- SnGeTe4 (space group P-42c, No. 112): DFT (r2SCAN) (remark: doubtful: it relaxed to a cell whose proportions differ from the given one's by over 8%) volume of the unit cell 449.1 Å³, number of formula units Z 2, volume per atom 37.43 Å³
- CoMn2O5 (space group Amm2): PBE+U unit-cell volume 358.7 Å³, number of formula units Z 4
- In5Al2As5Sb2 (space group R3m): DFT-PBEsol volume of the conventional unit cell (hexagonal axes) 1192 Å³, number of formula units Z 3, volume per atom 28.38 Å³
- BaSrBiBr (space group R-3m, No. 166): DFT (r2SCAN) cell volume V (hexagonal axes, 24 atoms) 1019 Å³
- Sm3Ru2Ge4 (space group C2/m, No. 12): DFT (r2SCAN) unit cell volume (Z = 2) 370.8 Å³
- YCu2ScTe4 (space group P2/m): HSEsol cell volume V 212.6 Å³, number of atoms in the cell 8, volume per atom 26.57 Å³
- vanadium diselenide (VSe2) (space group P-3m1, No. 164): PBE+D3(BJ) (remark: not the ground state) volume of the unit cell 56.41 Å³, number of formula units Z 1
- AlGaP2 (space group P-4m2): DFT-PBE unit cell volume 83.49 Å³, number of formula units Z 1
- ordered In0.5Ga0.5P0.5Sb0.5 (space group P3m1, No. 156): PET-OMAD-S (machine-learned potential) conventional cell volume (4 atoms) 107.4 Å³
- Hf4GaO8 (space group F-43m): DFT (r2SCAN) unit cell volume (Z = 4) 780.0 Å³, volume per atom 15.00 Å³
- Cd31MnSe32 (space group P-1, No. 2): DFT (r2SCAN) unit-cell volume (64 atoms) 1470 Å³, volume per atom 22.97 Å³
- MgIrGe (space group P-62m, No. 189): DFT (r2SCAN) unit cell volume (9 atoms) 143.1 Å³